{"formula": "Al1 Fe3 O6", "sg": "Pna2₁, no. 33", "xc": "r²SCAN+U", "volume [Å³ per atom]": 10.3}
{"formula": "pyrite-type CdS2", "sg": "Pa-3", "case": "at 300 K", "xc": "r²SCAN", "cubic forces at classical thermal displacements percent of harmonic": 20, "four phonon percent of heat carrying phonons scattering": 11, "tunnelling percent of conductivity": 7}